Computed values

Compound	Space group	Method	E_surf [J m-2]
Mo8Ga15InO48(010)	Fmm2	DFT-r2SCAN	0.72
Zn4Ge5As6Te(331)	F-43m	DFT-r2SCAN	0.73